First-principles data

[HSE] wurtzite gallium mononitride in P6₃mc, carbon dopant on a nitrogen site neighboring a zinc dopant on a gallium site (remark: shallow levels aren't counted): highest stable q = 4 e, most negative stable charge state = -2 e
[HSE] zinc-blende Si₀.₅Ge₀.₅ in F4̄3m, antimony dopant on a silicon site neighboring oxygen in an interstitial position, compositionally ordered alloy (remark: shallow levels aren't counted): highest stable q = 1 e, most negative stable charge state = -1 e
[HSE] 4H-SiC in P63mc, B on C's site next to B on C's site (remark: shallow levels aren't counted): highest stable q = 1 e, most negative stable charge state = -2 e